In on Si(110) / r2SCAN / specific interfacial energy: 0.60 J m-2
AmOF in R-3m / r2SCAN / energy above the convex hull: 0.0 meV/atom / cohesion energy: 5.67 eV per atom / theoretical density: 10.46 g/cm^3 / energy of formation including the spin-orbit interaction: -3.709 eV per atom
lonsdaleite Si, Cu interstitial, under the most favorable growth conditions for the defect / r2SCAN with HSE06 band edges / defect formation energy at mid-gap: 1.71 eV
Tl2MgCr3F12 in #166 / r2SCAN+U / average volume per atom: 15.5 Å³ per atom
Nb3V4Sn2 in P-3m1, (11-20) surface, 9.0 Å film / LDA (remark: doubtful: it includes the strain energy of another functional's geometry) / surface energy γ: 2.32 J m-2
C12H10O2S2 in #14 / r2SCAN+rVV10 / energy above the convex hull: 203 meV/atom / cohesion energy: 5.03 eV per atom / theoretical density: 1.56 g/cm^3
BiSbTe in #62, evaluated at temperature T = 300 K / r2SCAN+rVV10 / force from third-order IFCs as % of that from second-order IFCs at classical thermal displacements: 21 / percentage contribution of four-phonon processes to the scattering of heat-carrying phonons: 15 / percent of lattice heat conduction due to interband phonon tunneling: 5
Ag2TeS3 in #15 / r2SCAN / ε_1 at 633 nm: 15 / dielectric loss factor ε″ at 633 nm wavelength: 24
PdS in #194 / AM05 / density of states within about 0.2 eV of the Fermi energy: 0.517 states/eV per atom
Cu2B2SeS3 in C2, at 600 K / r2SCAN / frequency ω at which the normalized cumulative κ_L reaches 50%: 48 cm^-1 / frequency ω at which the normalized cumulative κ_L reaches 90%: 98 cm^-1
Sr6CaSn(BO3)6 in #148 / r2SCANh / static relative permittivity: 10.5
Fe2Co4Zn2C in #139 / r2SCAN+SOC / spin part of the magnetisation: 1.19 T